Q: What does r2SCAN give for CaAg4Ga2 (R-3m)?
A: The worst-axis ρ0λ is 19.8 ×10⁻¹⁶ Ω m².

Q: What does r2SCAN give for SrY2Ir9 (R-3m)?
A: The worst-axis ρ0λ is 15.9 ×10⁻¹⁶ Ω m².

Task: estimate the r2SCAN result for La4AuIn (P21/m).
Answer: worst-axis ρ0λ 32.0 ×10⁻¹⁶ Ω m²

Q: What does r2SCAN give for HfTi2Ni3PdAs4 (Pm)?
A: The worst-axis ρ0λ is 172 ×10⁻¹⁶ Ω m².

Q: What does r2SCAN give for SrCoRuAs2 (I-4m2)?
A: The worst-axis ρ0λ is 38.7 ×10⁻¹⁶ Ω m².

Task: estimate the r2SCAN result for Ca3Ge5 (P-62m).
Answer: worst-axis ρ0λ 35.8 ×10⁻¹⁶ Ω m²

Task: estimate the r2SCAN+rVV10 result for AgGeTe2 (Pmn21).
Answer: worst-axis ρ0λ 231 ×10⁻¹⁶ Ω m²

Q: What does r2SCAN give for SrRh2 (P63/mmc)?
A: The worst-axis ρ0λ is 18.5 ×10⁻¹⁶ Ω m².

Task: estimate the r2SCAN result for HfRe2 (P63/mmc).
Answer: worst-axis ρ0λ 12.8 ×10⁻¹⁶ Ω m²

Q: What does r2SCAN give for NbV6W2 (P-1)?
A: The worst-axis ρ0λ is 16.6 ×10⁻¹⁶ Ω m².

Q: What does r2SCAN give for NbPt2Cu (I4/mmm)?
A: The worst-axis ρ0λ is 23.7 ×10⁻¹⁶ Ω m².

Q: What does r2SCAN give for HfFe2P2 (I4/mmm)?
A: The worst-axis ρ0λ is 15.8 ×10⁻¹⁶ Ω m².

Task: estimate the r2SCAN result for Ti2Si2AsSe (P4mm).
Answer: worst-axis ρ0λ 54.6 ×10⁻¹⁶ Ω m²

Task: estimate the r2SCAN result for Er5Co2Te2 (Cmcm).
Answer: worst-axis ρ0λ 47.2 ×10⁻¹⁶ Ω m² and spin polarization of the current 37 %

Task: estimate the r2SCAN result for Fe3IrPt2 (P4/mmm).
Answer: worst-axis ρ0λ 17.8 ×10⁻¹⁶ Ω m²

Q: What does r2SCAN give for Li2BaCu2P2 (R-3m)?
A: The worst-axis ρ0λ is 71.1 ×10⁻¹⁶ Ω m².